Simulation summary

With r²SCAN+rVV10, we obtain for C<sub>18</sub>H<sub>26</sub>N<sub>4</sub>O<sub>12</sub>Zn [#2] a volume of 8.4 Å³/atom.
Calculations on MgN<sub>2</sub>Zn<sub>2</sub> [#51] with HSE06 hybrid DFT yield a volume of 11.9 Å³/atom.